Simulation summary

rock-salt NaBr (space group Fm-3m); DFT-LDA; mean linear thermal expansion coefficient at 300 K 34.44 10⁻⁶/K; mean Grüneisen parameter at 300 K 1.664; heat capacity at constant pressure at 300 K 50.84 J/(mol K); entropy at 298.15 K 82.46 J/(mol K); vs experiment: linear thermal expansion coefficient 42 10⁻⁶/K (300 K), Grüneisen parameter 1.733 (rock salt, 295 K), heat capacity 52.3 J/(mol K) (B1, 298 K), standard entropy 86.82 J/(mol K) (single crystal, 298.15 K, low-temperature calorimetry)